Q: What does r²SCAN with HSE06 band edges give for N replacing S in AgBiSCl₂ [Cmcm, no. 63] (in the growth that favours it most)?
A: The formation energy (charge +1, Fermi level at VBM) is 3.39 eV, the formation energy (charge 0, Fermi level at VBM) is 3.27 eV and the formation energy (charge -1, Fermi level at VBM) is 3.91 eV.

Task: estimate the r²SCAN with HSE06 band edges result for Zr replacing Sc in scheelite ScVO₄ (in the growth that favours it most) (remark: further charges may be stable).
Answer: formation energy (charge +1, Fermi level at VBM) -2.80 eV

Q: What does r²SCAN with HSE06 band edges give for Li replacing Mg in Mg₆TiO₈ [Fm3̄m, no. 225] (in the growth that favours it most) (remark: further charges may be stable)?
A: The formation energy (charge 0, Fermi level at VBM) is 1.58 eV and the formation energy (charge -1, Fermi level at VBM) is 2.85 eV.

Task: estimate the r²SCAN with HSE06 band edges result for Ca on the Sc site in double perovskite Ca₂ScSbO₆ (in the growth that favours it most).
Answer: formation energy (charge +1, Fermi level at VBM) 1.57 eV, formation energy (charge 0, Fermi level at VBM) 1.60 eV and formation energy (charge -1, Fermi level at VBM) 2.67 eV

Q: What does r²SCAN+rVV10 with HSE06 band edges give for an O vacancy in BaBi₂O₄ [C2/m, no. 12] (site 4i at 0.34 0 0.58, in the growth that favours it most)?
A: The formation energy (charge +2, Fermi level at VBM) is -3.45 eV and the formation energy (charge +1, Fermi level at VBM) is -0.95 eV.

Task: estimate the r²SCAN+rVV10 with HSE06 band edges result for Te vacancy in Ag2ZnSiTe4 [I-4] (in the growth that favours it most) (remark: further charges may be stable).
Answer: formation energy (charge +2, Fermi level at VBM) 2.08 eV, formation energy (charge +1, Fermi level at VBM) 2.18 eV, formation energy (charge 0, Fermi level at VBM) 2.10 eV, formation energy (charge -1, Fermi level at VBM) 3.08 eV and formation energy (charge -2, Fermi level at VBM) 4.10 eV

Q: What does r²SCAN+rVV10 with HSE06 band edges give for a Te vacancy in Ag₂SnTeSe₂ [Cmc2₁, no. 36] (in the growth that favours it most) (remark: further charges may be stable)?
A: The formation energy (charge 0, Fermi level at VBM) is 2.21 eV and the formation energy (charge -2, Fermi level at VBM) is 2.91 eV.

Q: What does r²SCAN with HSE06 band edges give for a Be self-interstitial in ZnBe₃Te₄ [P4̄3m, no. 215] (in the growth that favours it most) (remark: further charges may be stable)?
A: The formation energy (charge +2, Fermi level at VBM) is 0.68 eV.

Task: estimate the r²SCAN with HSE06 band edges result for H in an interstitial position in Rb₂In₂(Te₄O₁₀)(TeO₃)₂ [P1̄, no. 2] (in the growth that favours it most).
Answer: formation energy (charge +1, Fermi level at VBM) -1.69 eV, formation energy (charge 0, Fermi level at VBM) 1.15 eV and formation energy (charge -1, Fermi level at VBM) 4.78 eV

Q: What does r²SCAN+rVV10 with HSE06 band edges give for Mg on Ba's site in Ba2MgBi2 [Cmc21] (site 4a at 0 0.03 0, in the growth that favours it most)?
A: The formation energy (charge +2, Fermi level at VBM) is 1.59 eV and the formation energy (charge 0, Fermi level at VBM) is 0.85 eV.

Task: estimate the r²SCAN+rVV10 with HSE06 band edges result for N replacing Te in AgZnGaTe₃ [Cm, no. 8] (site 2a at 0.83 0 0.08, in the growth that favours it most).
Answer: formation energy (charge 0, Fermi level at VBM) 2.70 eV and formation energy (charge -1, Fermi level at VBM) 2.74 eV

Task: estimate the r²SCAN with HSE06 band edges result for Al on the S site in CuAu-ordered CuAlS₂ (in the growth that favours it most).
Answer: formation energy (charge +2, Fermi level at VBM) 4.00 eV, formation energy (charge +1, Fermi level at VBM) 3.45 eV, formation energy (charge 0, Fermi level at VBM) 4.58 eV, formation energy (charge -1, Fermi level at VBM) 6.22 eV and formation energy (charge -2, Fermi level at VBM) 9.32 eV

Q: What does r²SCAN+rVV10 with HSE06 band edges give for Sb replacing Se in gamma-InSe (site 3a at 0 0 0.28, in the growth that favours it most)?
A: The formation energy (charge 0, Fermi level at VBM) is 1.35 eV and the formation energy (charge -1, Fermi level at VBM) is 1.51 eV.

Task: estimate the r²SCAN+rVV10 with HSE06 band edges result for Se on W's site in WMoSe4 [P-6m2] (in the growth that favours it most) (remark: further charges may be stable).
Answer: formation energy (charge +2, Fermi level at VBM) 3.38 eV, formation energy (charge +1, Fermi level at VBM) 3.08 eV, formation energy (charge 0, Fermi level at VBM) 3.00 eV, formation energy (charge -1, Fermi level at VBM) 3.88 eV and formation energy (charge -2, Fermi level at VBM) 5.64 eV

Q: What does r²SCAN with HSE06 band edges give for F replacing Se in CaGa₂Se₄ [Fddd, no. 70] (site 32h at 0.0 0.09 0.25, in the growth that favours it most)?
A: The formation energy (charge +1, Fermi level at VBM) is 0.31 eV, the formation energy (charge 0, Fermi level at VBM) is 2.30 eV and the formation energy (charge -1, Fermi level at VBM) is 4.05 eV.

Q: What does r²SCAN+rVV10 with HSE06 band edges give for Mg replacing Al in GaAlSb₂ [R3m, no. 160] (in the growth that favours it most)?
A: The formation energy (charge 0, Fermi level at VBM) is 0.90 eV and the formation energy (charge -1, Fermi level at VBM) is 0.93 eV.

Task: estimate the r²SCAN+rVV10 with HSE06 band edges result for S replacing P in SrPTe₃ [P2₁/c, no. 14] (in the growth that favours it most).
Answer: formation energy (charge +1, Fermi level at VBM) 1.16 eV, formation energy (charge 0, Fermi level at VBM) 2.50 eV, formation energy (charge -1, Fermi level at VBM) 3.41 eV, formation energy (charge -2, Fermi level at VBM) 5.00 eV and formation energy (charge -3, Fermi level at VBM) 6.78 eV

Q: What does r²SCAN with HSE06 band edges give for H replacing N in α-Si₃N₄ (site 2a at 0 0 0.29, in the growth that favours it most) (remark: further charges may be stable)?
A: The formation energy (charge +2, Fermi level at VBM) is 0.38 eV, the formation energy (charge +1, Fermi level at VBM) is 2.10 eV, the formation energy (charge 0, Fermi level at VBM) is 3.81 eV, the formation energy (charge -1, Fermi level at VBM) is 8.06 eV and the formation energy (charge -2, Fermi level at VBM) is 12.37 eV.

Task: estimate the r²SCAN with HSE06 band edges result for Si vacancy in Zn2SnSiN4 [Pmn21] (in equilibrium with the phases into which the crystal would decompose).
Answer: formation energy (charge +2, Fermi level at VBM) 2.11 eV, formation energy (charge +1, Fermi level at VBM) 3.45 eV, formation energy (charge 0, Fermi level at VBM) 5.13 eV, formation energy (charge -1, Fermi level at VBM) 7.55 eV, formation energy (charge -2, Fermi level at VBM) 10.31 eV and formation energy (charge -3, Fermi level at VBM) 13.56 eV

Task: estimate the r²SCAN with HSE06 band edges result for an O vacancy in As₂O₅ [P2₁2₁2₁, no. 19] (site 4a at 0.1 0.32 0.54, in equilibrium with the phases into which the crystal would decompose).
Answer: formation energy (charge +2, Fermi level at VBM) -2.93 eV, formation energy (charge +1, Fermi level at VBM) -0.41 eV, formation energy (charge 0, Fermi level at VBM) 2.15 eV, formation energy (charge -1, Fermi level at VBM) 5.38 eV and formation energy (charge -2, Fermi level at VBM) 8.91 eV

Task: estimate the r²SCAN+rVV10 with HSE06 band edges result for O replacing Se in guanajuatite (Bi₂Se₃) (site 4c at 0.22 0.25 0.3, in the growth that favours it most).
Answer: formation energy (charge +2, Fermi level at VBM) -0.39 eV, formation energy (charge +1, Fermi level at VBM) 0.73 eV and formation energy (charge 0, Fermi level at VBM) 0.68 eV

Q: What does r²SCAN+rVV10 with HSE06 band edges give for interstitial H in α-Mg3Bi2 [P-3m1] (in the growth that favours it most)?
A: The formation energy (charge +1, Fermi level at VBM) is 1.63 eV, the formation energy (charge 0, Fermi level at VBM) is 1.63 eV and the formation energy (charge -1, Fermi level at VBM) is 1.63 eV.

Task: estimate the r²SCAN+rVV10 with HSE06 band edges result for a S vacancy in Mg₂Al₂S₅ [P3̄m1, no. 164] (site 1a at 0 0 0, in the growth that favours it most).
Answer: formation energy (charge +2, Fermi level at VBM) -2.17 eV

Task: estimate the r²SCAN with HSE06 band edges result for C replacing O in baddeleyite-type TaON (in the growth that favours it most) (remark: further charges may be stable).
Answer: formation energy (charge -2, Fermi level at VBM) 8.31 eV